Simulation summary

r2SCAN+rVV10 gives BaAuS6 (P-1) a layer electron affinity of 5.50 eV, a layer thickness between outermost nuclei of 3.82 Å, a layer spacing in the crystal of 5.73 Å and a shortest contact between layers of 3.15 Å.